Calculations on Ge2ON2 [Cmc21] with r2SCAN+rVV10 yield a density of 4.62 g/cc and an E_coh of 4.81 eV atom⁻¹.

With DFT-r2SCAN, we obtain for SrCo₃Rh₂P₂ [Cm] a density of 7.725 g/cc, a mean nearest-neighbour distance of 2.329 Å, a cell length a of 11.52 Å, a cell length b of 3.663 Å, a c of 6.495 Å and a lattice parameter β (conventional cell) of 123.4 °.

Calculations on Mg₂ZrPd₂ [Cmmm] with DFT-r2SCAN yield a density of 6.16 g/cc.

Calculations on NdBN3H3 [P63/m] with DFT-r2SCAN yield a density of 3.84 g/cc and a formation energy ΔE_cp relative to the most competing phases of 25 meV per atom.

With r2SCAN+rVV10, we obtain for amorphous Si76La24 oxynitride with 18% N (remark: a learned potential made the glass) a density of 3.54 g/cc.

Measurements on Fe3B (I-4) find a density of 7.3 g/cm³ (tetragonal, theoretical density). With DFT-r2SCAN, we obtain for t-Fe₃B [I4̄] a density of 7.53 g/cc, a formation energy ΔE_cp relative to the most competing phases of 37 meV per atom, an E_coh of 5.19 eV atom⁻¹ and a density of states at the Fermi level of 0.50 per eV per atom.

Calculations on Mg₂HgCd₃S₃Te₃ [P31m] with DFT-r2SCAN yield a density of 5.005 g/cc, a mean nearest-neighbour distance of 2.579 Å, a cell length a of 7.558 Å, a c of 7.144 Å, a mean nearest-neighbour (NN) distance of magnesium for a coordination number of 4 of 2.659 Å and a mean nearest-neighbour (NN) distance of mercury for a coordination number of 4 of 2.743 Å.

With DFT-r2SCAN, we obtain for MgPd2Pb [Fm-3m] a density of 10.39 g/cc, a formation energy ΔE_cp relative to the most competing phases of 38 meV per atom, an E_coh of 3.65 eV atom⁻¹ and a density of states at the Fermi level of 0.40 per eV per atom.

Calculations on Os₁₂Ir₅B₁₇ [P6̄m2] with DFT-r2SCAN yield a density of 16.08 g/cc, a formation energy ΔE_cp relative to the most competing phases of 22 meV per atom, an E_coh of 7.25 eV atom⁻¹ and a density of states at the Fermi level of 0.24 per eV per atom.

Calculations on YTe₂ [P4/nmm] with r2SCAN+rVV10 yield a density of 6.59 g/cc, an E_coh of 4.49 eV atom⁻¹ and a density of states at the Fermi level of 0.163 per eV per atom.

Calculations on GaAlO₃ [C2/m] with DFT-r2SCAN yield a density of 4.86 g/cc, a formation energy ΔE_cp relative to the most competing phases of 13 meV per atom and an E_coh of 5.68 eV atom⁻¹.

Calculations on MoNiGe [Pnma] with DFT-r2SCAN yield a density of 9.380 g/cc, a mean nearest-neighbour distance of 2.418 Å, a cell length a of 6.170 Å, a cell length b of 3.639 Å, a c of 7.167 Å and a mean distance between the molybdenum site and the 11 closest atoms of 2.750 Å.

Calculations on a-Si-Li-B-O (cation ratio Si:Li:B = 61:25:14) with r2SCAN+rVV10 (remark: a learned potential made the glass) yield a density of 2.29 g/cc.

Calculations on Sr₄Os₆O₁₉ [I23] with DFT-r2SCAN yield a density of 7.65 g/cc, a formation energy ΔE_cp relative to the most competing phases of -13 meV per atom and an E_coh of 5.60 eV atom⁻¹.

Calculations on Mg₃O₂(TeO₃) [P1̄] (no spin) with r2SCAN+U+rVV10 yield a density of 4.48 g/cc.

With DFT-r2SCAN, we obtain for YMg2Cu9 [P63/mmc] a density of 6.90 g/cc, a formation energy ΔE_cp relative to the most competing phases of -8 meV per atom, an E_coh of 3.72 eV atom⁻¹ and a density of states at the Fermi level of 0.41 per eV per atom.